Co$_2$GaIr$_2$MgTi$_2$ in P$\bar{4}$m2 by DFT (PBEsol) -> electronic DOS in a window of about ±0.2 eV centered on the Fermi energy 0.388 states/eV per atom, spin polarization near the Fermi level 77.98 %, shear modulus (VRH average) 67.08 GPa, VRH-averaged elastic modulus E 181.2 GPa, elastic modulus C$_{11}$ 325.2 GPa, elastic modulus C$_{12}$ 100.9 GPa
RhRuTi$_2$ in Fm$\bar{3}$m by DFT-LDA -> electronic DOS in a window of about ±0.2 eV centered on the Fermi energy 0.957 states/eV per atom, Fermi velocity averaged over the Fermi surface 3.181 10⁵ m/s
GeRu in P6/mmm by r2SCAN+rVV10 -> electronic DOS in a window of about ±0.2 eV centered on the Fermi energy 1.084 states/eV per atom
Pt$_5$Sn$_2$ in P4/mmm, -1% uniaxial strain along [110] by rev-vdW-DF2 -> electronic DOS in a window of about ±0.2 eV centered on the Fermi energy 0.206 states/eV per atom
Ca2Pd2Zn in Immm, +3.6% shear strain between [010] and [100] by rMS-RPBEl -> electronic DOS in a window of about ±0.2 eV centered on the Fermi energy 0.399 states/eV per atom
L21 AlCu$_2$Ti by HISS -> electronic DOS in a window of about ±0.2 eV centered on the Fermi energy 0.310 states/eV per atom, Fermi velocity averaged over the Fermi surface 7.012 10⁵ m/s
InSSc$_2$ in P6$_3$/mmc by DFT (PBEsol) -> electronic DOS in a window of about ±0.2 eV centered on the Fermi energy 0.514 states/eV per atom, shear modulus (VRH average) 50.06 GPa, VRH-averaged elastic modulus E 125.0 GPa, elastic modulus C$_{11}$ 134.9 GPa, elastic modulus C$_{12}$ 45.71 GPa, elastic modulus C$_{13}$ 60.26 GPa
CrHf$_2$N$_4$Nb in C2/m, on the lattice of CrTi2NbN4 by OFR2 -> electronic DOS in a window of about ±0.2 eV centered on the Fermi energy 0.420 states/eV per atom, spin polarization near the Fermi level 20.98 %, highest spin magnetic moment among all atomic sites 1.834 μ_B